Simulation summary

crystal; space group; system; functional; result
Al₃InLa₄Zn₄; Pm, No. 6; -2.25% axial strain in the [100] direction; DFT-HSE06; "density of states within about 0.4 eV of the Fermi level 0.439 states/eV per atom; energy relative to the unstrained cell 3.461 meV/atom; uniaxial stress, positive in tension -2.107 GPa"
GaLa₃Zn₂; P4/mmm, No. 123; -; r2SCAN+SOC; density of states within about 0.4 eV of the Fermi level 0.880 states/eV per atom